Within r2SCANh, Sn<sub>24</sub>Ge<sub>7</sub>O<sub>37</sub>(SeO<sub>3</sub>) (#1) is found to have a volume of the conventional unit cell of 1210 Å³ and a number of atoms in the cell of 72.
CaInGeH (#156) was studied in optB88-vdW, where its volume of the conventional unit cell equals 81.71 Å³ and its number of atoms in the cell equals 4.